First-principles data

When monoclinic NiAl$_{5}$ intermetallic (space group C2/m, no. 12) is calculated with EAM (force field), the volume of the conventional unit cell is 189.2 Å³ and the number of atoms in the cell is 12.
When rhombohedral Na$_{2}$ZrTeO$_{6}$ (space group R$\bar{3}$, no. 148) is calculated with HSE06 hybrid DFT, the volume of the conventional unit cell (hexagonal axes, Z = 3) is 358.8 Å³.